Computed values

TlAg6Sc5(SeO4)12 (No. 12) / r2SCAN / magnetic moment 0.00 μB/formula unit
SrNiSi2 (No. 63) / r2SCAN / magnetic moment 0.00 μB/formula unit